Calculated properties

## Sr2ZrTiO6 (Fm-3m)
DFT (PBEsol) results
unit cell volume: 516.6 Å³
number of formula units Z: 4
volume per atom: 12.92 Å³

## ZrPt2SSe5 (P3m1)
rVV10 results
cell volume (9 atoms): 204.2 Å³
volume per atom: 22.68 Å³

## vacancy-ordered double perovskite Cs2SnCl6 (Fm-3m)
rSCAN results
conventional cell volume: 1137 Å³
number of formula units Z: 4

## SrCr2Sb2 (P-3m1)
r2SCAN meta-GGA results
unit-cell volume: 140.8 Å³
number of formula units Z: 1

## Y₁₂Ni₆Ge (Im3̄, No. 204)
r2SCAN meta-GGA results
unit cell volume (38 atoms): 903.6 Å³
volume per atom: 23.78 Å³

## ZrRu₂Zn (Fm3̄m, No. 225)
r2SCAN+rVV10 results
unit cell volume (Z = 4): 241.9 Å³

## GaSn₂Br₅ (P1̄, No. 2)
r2SCAN+rVV10 results
conventional cell volume (Z = 4): 973.1 Å³
volume per atom: 30.41 Å³

## CoMgSb (F-43m)
HSE06 hybrid DFT results
unit cell volume: 213.3 Å³
number of formula units Z: 4

## SrCoMnThO₆ (P1̄, No. 2)
r2SCAN meta-GGA results
cell volume: 233.0 Å³
number of atoms in the cell: 20

## Sb₂OSe₂ (P4/nmm, No. 129)
r2SCAN+D4 results
volume of the conventional unit cell (Z = 2): 221.0 Å³
volume per atom: 22.10 Å³

## Y₆RhP₂Se₃ (C2/m, No. 12)
r2SCAN meta-GGA results
volume of the unit cell (24 atoms): 567.6 Å³

## B2 ScIr
r2SCAN meta-GGA results
unit cell volume: 33.13 Å³
number of formula units Z: 1

## In₂GaAs₃ (P3m1, No. 156)
PET-OMat-S (machine-learned potential) results
unit-cell volume (6 atoms): 166.5 Å³

## stishovite (silicon dioxide) (P4₂/mnm, No. 136)
vdW-DF-C09 results
unit cell volume: 47.82 Å³
number of formula units Z: 2

## YSiI (P3̄m1, No. 164)
r2SCAN+rVV10 results
unit cell volume (6 atoms): 164.6 Å³

## Pt₂PdNiSi₄ (Pm, No. 6)
PET-OMat-S (machine-learned potential) results
unit cell volume (8 atoms): 116.0 Å³

## TiW₈Mn (R3̄m, No. 166)
r2SCAN meta-GGA results
unit cell volume (hexagonal axes): 468.0 Å³
number of atoms in the cell: 30

## RbNbO3 (R3m)
r2SCANh results
conventional cell volume (hexagonal axes, 15 atoms): 204.0 Å³

## WC-type zirconium monosulfide
r2SCAN meta-GGA results
cell volume (Z = 1): 35.80 Å³
volume per atom: 17.90 Å³

## Cd₄SiS₆ (Cc, No. 9)
SevenNet-0 (machine-learned potential) results
volume of the conventional unit cell: 1067 Å³
number of atoms in the cell: 44

## Zr₂Co (I4/mcm, No. 140)
r2SCAN meta-GGA results
unit cell volume (12 atoms): 223.4 Å³

## SnSbSe2S2 (P-3m1)
r2SCAN+rVV10 results
unit cell volume: 298.7 Å³
number of atoms in the cell: 12
volume per atom: 24.89 Å³

## ScInO3 (Pnma)
HSE06 hybrid DFT results
volume of the unit cell: 238.4 Å³
number of formula units Z: 4
volume per atom: 11.92 Å³

## Na2Ti2As2O (I4/mmm)
LAK results
unit-cell volume: 255.4 Å³
number of atoms in the cell: 14
volume per atom: 18.24 Å³